At the r2SCAN+U level, NH4FeBP2O8(OH) (P21/c) shows a bulk modulus B_0 of 45 GPa.
According to r2SCAN+rVV10, SnP2O3Cl8 (P-1) has an electron density-of-states effective mass of 1.0 m₀, a N_C (300 K) of 2.6e+19 per cm³, an energy offset of the second conduction band from the first of 0.36 eV, a hole mass of 46 m₀, a m*_DOS,h of 14 m₀ and an effective valence band density of states (300 K) of 1.3e+21 per cm³.
At the r2SCAN+rVV10 with HSE06 band edges level, a Te-site vacancy in ordered Mg0.2Cd0.8Te (I-4m2) (multiplicity 2, Wyckoff letter c, fractional position 0, 0.5, 0.25) (remark: further charges may be stable) shows a 0–0 transition energy for hole capture starting from charge state +1 of 1.33 eV, a mean energy of the phonons coupled to hole capture by a centre of charge +1 of 7 meV and a classical energy barrier for hole capture by multiphonon emission at charge +1 of 0.00 eV.
At the r2SCAN+rVV10 level, C6H6CrN4S2 (P212121) shows an electron occupation of the 3d subshell per chromium atom of 4.5, a centroid of the occupied Cr 3d PDOS (E_VBM = 0) of -2.17 eV, an electron occupation of the 2p subshell per carbon atom of 2.5, a centroid of the occupied C 2p PDOS (E_VBM = 0) of -6.98 eV, an electron occupation of the 2p subshell per nitrogen atom of 3.7 and a centroid of the occupied N 2p PDOS (E_VBM = 0) of -5.99 eV.
According to r2SCAN+rVV10, ordered Mg0.6Hg0.4Se (I-4m2) has a theoretical E_g (direct) of 0.98 eV.
According to r2SCAN+rVV10, CdIn2Br4 (Pbam) has an average Cd Bader charge of 1.09 e, an average In Bader charge of 0.72 e and an average Br Bader charge of -0.63 e.
At the r2SCAN+SOC level, holes in SrErCuS3 (Cmcm) shows a Seebeck coefficient α for a doping density of 1e+18/cm³ at 300 K of 531 μV/K, a Seebeck coefficient α for a doping density of 1e+19/cm³ at 300 K of 337 μV/K, a Seebeck coefficient α for a doping density of 1e+20/cm³ at 300 K of 174 μV/K and a Seebeck coefficient α for a doping density of 1e+21/cm³ at 300 K of 71 μV/K.
At the HSE level, Hf2GaP (P63/mmc) shows a bulk modulus B_0 of 125 GPa.
At the r²SCAN level, PrMoO4 (C2/c) shows a ρ of 6.18 g/cm3 and a signed distance to the hull of all other phases (positive above) of 17 meV per atom.
According to r²SCAN, Hf4BiSbP2 (P-6m2) has a CIELAB lightness L* of 72, a CIELAB a* (+ red, − green) of 1, a colour coordinate b* of 0.00 and a chroma (C*_ab) of 1.
At the r²SCAN level, cubic LaH2 shows a lanthanum 5d density of states at the Fermi energy per eV per lanthanum atom of 0.76, a lanthanum 4f density of states at the Fermi energy per eV per lanthanum atom of 0.078 and a hydrogen 1s density of states at the Fermi energy per eV per hydrogen atom of 0.006.
At the r²SCAN level, NbCoB4 (P6/mmm) shows an unscreened plasma frequency of 3.51 eV, an rms Fermi velocity ⟨v_F²⟩^(1/2) of 4.21 ×10⁵ m/s, a λ × ρ_0 of 18.1 ×10⁻¹⁶ Ω m², a lowest free-carrier plasma energy of 2.91 eV, a plasma frequency along the direction where it is highest of 4.46 eV and a ρλ product along the best axis of 11.7 ×10⁻¹⁶ Ω m².
At the r²SCAN level, Sr3Co2IrO9 (C2) shows an antiferromagnetic transition temperature of 304 K and a molecular-field ordering temperature of 617 K.
According to r²SCAN, Y2Co3NiGe4 (P-4m2) has a normalized volume derivative of the magnetic moment, (V/M)(dM/dV) of 2.30 and a bulk modulus B of 135 GPa.
According to r²SCAN, Sc2AlF9 (P-3m1) has a static ε_r of 6.4.
According to r2SCAN with HSE06 band edges, crystalline Sr on amorphous HfSiO4 (remark: a learned potential made the glass; doubtful) has a hole barrier height of 5.213 eV.
At the r²SCAN level, the (11-20) surface of LiBC (P63/mmc) (6.9 Å film) shows a surface energy per unit area of 2.91 J m⁻².
According to r²SCAN, Sc4Cu3Ag (Pmmm) has an interband imaginary permittivity ε″ at 3 eV of 8.2 and an interband imaginary permittivity ε″ at 5 eV of 8.2.
At the r²SCAN level, YbPdIn2(001) (Cmcm) (terminated by In over YbPd) shows a surface relaxation Δz of the outer In atoms (relative to the slab center, outward positive) of -0.05 angstrom.
At the AM05 level, TiPdNiGa (F-43m) shows a V/N of 13.5 Å3/atom.
At the r²SCAN level, TiIr2Zn (Fm-3m) shows a bandgap calculated with spin–orbit coupling (SOC) of 0.00 eV.
According to r2SCAN+rVV10, chalcopyrite-type CuPN2 (100)/trigonal BaMg2As2 (0001) has a closest atomic contact across the interface of 2.05 angstrom.
According to r²SCAN, BaAgAu2Zn (I-4m2) has an interband imaginary permittivity ε″ at 3 eV of 5.9 and an interband imaginary permittivity ε″ at 5 eV of 4.6.
At the r²SCAN level, AcN2 (C2/c) shows a bulk modulus B_0 of 102 GPa.